| Compound | Symmetry | Functional | Remark | Total spin moment [μB per formula unit] |
|---|---|---|---|---|
| Co2NiCu4 | P1 | BEEF-vdW | another spin order may be lower | 3.55 |